DFT results

With DFT-r2SCAN, we obtain for Y₃Zr₄ (#176) a plasma frequency of 2.18 eV, a rms Fermi velocity of 1.92 ×10⁵ m/s, a resistivity times mean free path of 23.4 ×10⁻¹⁶ Ω m², a lowest plasma frequency of 1.96 eV, a highest plasma frequency of 2.28 eV and a resistivity times mean free path along best axis of 22.1 ×10⁻¹⁶ Ω m². With DFT-r2SCAN, we obtain for Li₅PaSe₅ (#12) a hole mass (along b) of 0.66 m_e, a hole mass (at 26° from the normal to the ab plane) of 0.74 m_e and a hole mass (along [10−1]) of 3.0 m_e. With PET-MAD-S 1.6 (machine-learned potential), we obtain for Cs₄Ag₂TaNbSe₈ (#22) a volume of 36 Å³/atom. Calculations on Li₃AgAt₄ (#121) with r²SCAN+rVV10 yield a mean Bader basin volume (Li) of 4.3 Å³, a mean Bader basin volume (Ag) of 27.0 Å³ and a mean Bader basin volume (At) of 61.2 Å³. Calculations on Nb2WMo6 (C2/m) with SevenNet-l3i5 (machine-learned potential) yield a volume of 16 Å³/atom. With DFT-r2SCAN, we obtain for Hg3S2F2 (I213) a mean on site force constant (Hg) of 118 N/m, a mean on site force constant (S) of 157 N/m and a mean on site force constant (F) of 23 N/m. With r²SCAN+rVV10, we obtain for Cs₂TaCl₆ (#225) a mean Bader charge (Cs) of 0.88 e, a mean Bader charge (Ta) of 2.30 e and a mean Bader charge (Cl) of -0.68 e. With DFT-r2SCAN, we obtain for a manganese-on-iron substitution (Mn_Fe) (next to 2 Se and 4 Te) in Fe₂Te₃Se (#6) (1 of 8 replaced) a lattice constant a of 5.185 Å, a lattice constant b of 3.820 Å, a lattice constant c of 6.157 Å, a mean distance from the doped site to its 6 nearest neighbours of 2.564 Å and a change in volume per atom of 1.331 %. Calculations on Mg2CdTeSe2 (Imm2) with r²SCAN+rVV10 yield a volume of 29 Å³/atom. With DFT-r2SCAN, we obtain for BaMg5As4 (P-3m1) an energy above hull of 27 meV/atom, a cohesive energy of 3.15 eV/atom and a density of 3.86 g/cm³. Calculations on Rb₂TlAsF₆ (#146) with r²SCAN shifted to the HSE06 gap yield an onset of direct absorption at 1 per μm of 5.60 eV, a theoretical onset above band gap of 0.34 eV, an onset of direct absorption at 10 per μm of 5.71 eV, a direct absorption at 589 nm of 0.00 per μm and an efficiency of an ideal solar cell 0.5 μm thick by direct absorption of 0.0 %. Calculations on tetragonal manganese(II) fluoride (100) with a rhombohedral iridium trifluoride (101̄1) overlayer with r²SCAN+rVV10 yield a shortest distance across of 2.01 Å. With DFT-r2SCAN, we obtain for the (001) surface of NiBi (Cmcm) (ending in NiBi over NiBi) a tensile surface stress averaged over directions of 1.7 N/m. Calculations on Ba₂Fe₂Ti₄O₁₃ (#12) with r²SCAN+U yield a log moment slope with log volume of 0.03 and a hydrostatic bulk modulus of 138 GPa. Calculations on a native fluorine interstitial (Fᵢ) in BaHfF₆ (#67) (growth conditions most conducive to defect formation) with r²SCAN with HSE06 band edges yield a formation energy with Fermi level at valence band top (charge 0) of 1.76 eV and a formation energy with Fermi level at valence band top (charge -1) of 4.19 eV. With DFT-r2SCAN, we obtain for TiPt8 on CdTe(001) an interface energy of 0.92 J/m².